First-principles data

Compound & Space group & Theory & Result \\
\hline
Fr3CuCl5 & I4/mcm & r2SCAN+rVV10 & unit-cell volume 1229 Å³; number of atoms in the cell 36 \\
fcc Co & - & EAM (force field) & unit-cell volume 44.68 Å³; number of atoms in the cell 4 \\
MgMoS4 & P2/c & DFT (r2SCAN) & unit-cell volume (12 atoms) 245.0 Å³ \\
WMoAgAl9 & P312 & MS0 & unit-cell volume 184.6 Å³; number of atoms in the cell 12 \\
NbMo2WSe8 & Pmm2 & r2SCAN+D3(BJ) & unit-cell volume 249.4 Å³; number of formula units Z 1 \\
La3Mg3HfTaO12 & Ia-3 & DFT (r2SCAN) & unit-cell volume (160 atoms) 2171 Å³ \\
BaSrCo2Ga2Sn4 & Amm2 & r2SCAN+rVV10 & unit-cell volume 457.8 Å³; number of formula units Z 2 \\
LiAgHgSiSe3Te & P1 & hybrid DFT (HSE06) & unit-cell volume (Z = 1) 211.0 Å³ \\
TiMo2S3Se3 & Cm & rVV10 & unit-cell volume 364.9 Å³; number of atoms in the cell 18; volume per atom 20.27 Å³ \\
W3Si4 & I4/mmm & PET-OMat-S (machine-learned potential) & unit-cell volume (14 atoms) 196.2 Å³; volume per atom 14.01 Å³ \\
C16H4F6N2S2 & P-1 & rVV10 & unit-cell volume (Z = 1) 350.4 Å³ \\
ZrTaTi6 & Amm2 & DFT (PBEsol) & unit-cell volume (16 atoms) 279.3 Å³ \\
Hf3S2 & I4/mmm & rVV10 & unit-cell volume 193.1 Å³; number of formula units Z 2 \\
HfTi7Si7Ge & Pm & DFT (r2SCAN) & unit-cell volume 243.2 Å³; number of atoms in the cell 16; volume per atom 15.20 Å³ \\
InGaAsBi & P3m1 & AM05 & unit-cell volume 122.0 Å³; number of atoms in the cell 4; volume per atom 30.50 Å³ \\
TaWRu4Pt2 & C2/m & hybrid DFT (HSE06) & unit-cell volume 230.1 Å³; number of formula units Z 2; volume per atom 14.38 Å³ \\